First-principles data

harmonic phonons in HSE06 (as a correction to r2SCAN's) gives La2AcNpO8 (space group C2/c) (element: Np) an ω_upper/ω_lower of the lowest phonon gap (HSE06, 1 if none) of 1.07, a harmonic ZPVE at the HSE06 level of 53.4 meV atom⁻¹, a lattice vibrational entropy at 298 K from HSE06 harmonic phonons of 300 J/(mol K), a HSE06 harmonic constant-volume heat capacity C_V at 298 K of 248 J/(mol K), a HSE06 Np-projected mean phonon frequency of 191 1/cm and an average force constant of neptunium (HSE06) of 916 N/m. harmonic phonons in HSE06 (as a correction to r2SCAN's) predicts that Li5NpO6 (space group P3112) (element: Np) has an ω_upper/ω_lower of the lowest phonon gap (HSE06, 1 if none) of 1.00, a harmonic ZPVE at the HSE06 level of 64.6 meV atom⁻¹, a lattice vibrational entropy at 298 K from HSE06 harmonic phonons of 223 J/(mol K), a HSE06 harmonic constant-volume heat capacity C_V at 298 K of 234 J/(mol K), a HSE06 Np-projected mean phonon frequency of 187 1/cm and an average force constant of neptunium (HSE06) of 977 N/m. harmonic phonons in HSE06 (as a correction to r2SCAN's) gives LiLuO2 (space group I41/amd) (element: Li) an ω_upper/ω_lower of the lowest phonon gap (HSE06, 1 if none) of 1.00, a harmonic ZPVE at the HSE06 level of 55.0 meV atom⁻¹, a lattice vibrational entropy at 298 K from HSE06 harmonic phonons of 94.0 J/(mol K), a HSE06 harmonic constant-volume heat capacity C_V at 298 K of 82.0 J/(mol K), a HSE06 Li-projected mean phonon frequency of 272 1/cm and an average force constant of lithium (HSE06) of 35 N/m.